| Crystal | Space group | Case | experimental value | Functional | Result |
|---|---|---|---|---|---|
| fluorite-type PtSn$_2$ | - | - | - | rev-vdW-DF2 | density of states within about 0.4 eV of the Fermi level 0.396 states/eV per atom |
| Ba2Pd12Sn7 | P-3 | - | - | r2SCAN meta-GGA | states at Fermi level with spin-orbit coupling 0.51 per eV per atom |
| Mg$_3$N$_2$ | R$\bar{3}$c | NSP calculation | Mg3N2 (anti-bixbyite, Ia-3): band gap 2.8 eV | r2SCAN meta-GGA | calculated band gap 1.8 eV |
| Y2MgRh4Ga3 | P-4m2 | - | - | r2SCAN meta-GGA | absorption of a small sphere in water (400 to 700 nm) 17 μm²/μm³; absorption of a small sphere in water (700 to 1350 nm) 5.1 μm²/μm³ |